Computed values

Compound	Symmetry	Functional	Remark	Result
CuLiO2	C2/m	r2SCAN meta-GGA	-	volume of the unit cell (8 atoms) 74.40 Å³; volume per atom 9.300 Å³
Mg3ZnTe4	Pmn21	HSE06 hybrid DFT	-	volume of the unit cell 521.1 Å³; number of formula units Z 2
BaBi2SrZn	Cmc21	GGA-PBEsol	-	volume of the unit cell (Z = 4) 689.4 Å³; volume per atom 34.47 Å³
In4Mo2Sc	I4/mmm	DFT-LDA	-	volume of the unit cell 268.9 Å³; number of formula units Z 2
zinc pyroarsenate	Fdd2	r2SCAN meta-GGA	-	volume of the unit cell 1075 Å³; number of formula units Z 8
BrClI2N4Zr4	C2	PET-OMat-S+D3(BJ) (machine-learned potential)	-	volume of the unit cell (24 atoms) 545.3 Å³
AgCIrSr2	P4/mmm	r2SCAN+SOC	-	volume of the unit cell (Z = 1) 116.9 Å³
C2LaLiN4	P21/m	r2SCAN meta-GGA	-	volume of the unit cell 204.5 Å³; number of atoms in the cell 16
CN2Zr3	C2/m	optB88-vdW	-	volume of the unit cell (Z = 2) 151.1 Å³; volume per atom 12.59 Å³
BaCaHf2O6	I4mm	r2SCAN+rVV10	-	volume of the unit cell 282.6 Å³; number of atoms in the cell 20; volume per atom 14.13 Å³
N3ScTi5	P2/m	r2SCAN meta-GGA	-	volume of the unit cell 459.0 Å³; number of formula units Z 4
As3BN4	P-43m	PBEsol+SOC	-	volume of the unit cell 93.54 Å³; number of formula units Z 1
cadmium(II) fluoride	P6222	PBEsol+D3(BJ)	doubtful: it relaxed to a cell whose proportions differ from the given one's by over 8%	volume of the unit cell (9 atoms) 269.6 Å³
BaSr2Hg4	Immm	r2SCAN meta-GGA	-	volume of the unit cell (14 atoms) 462.7 Å³
C2V2Zr	Immm	r2SCAN-L	-	volume of the unit cell 123.7 Å³; number of atoms in the cell 10
W3ZrS6Te2	Imm2	r2SCAN+D3(BJ)	-	volume of the unit cell 502.4 Å³; number of atoms in the cell 24; volume per atom 20.93 Å³
CuHfInPt	F-43m	SevenNet-0 (machine-learned potential)	-	volume of the unit cell (Z = 4) 277.8 Å³
Ga4NPAs2	Pm	GGA-PBEsol	-	volume of the unit cell (8 atoms) 150.1 Å³
NbSnPt2Se8	P2/m	optB88-vdW	-	volume of the unit cell 287.6 Å³; number of atoms in the cell 12
Na3O4Pt	I4/m	r2SCAN meta-GGA	-	volume of the unit cell 212.6 Å³; number of formula units Z 2; volume per atom 13.29 Å³
Co2Y2Zn3	C2/m	r2SCAN meta-GGA	-	volume of the unit cell 244.4 Å³; number of formula units Z 2; volume per atom 17.46 Å³
AlPt	C2/m	r2SCAN+rVV10	-	volume of the unit cell 115.9 Å³; number of formula units Z 4
Rh3Pd	I4/mmm	r2SCAN meta-GGA	-	volume of the unit cell (8 atoms) 112.4 Å³
CoNiZn8O10	Cm	PBE+U	-	volume of the unit cell (40 atoms) 494.8 Å³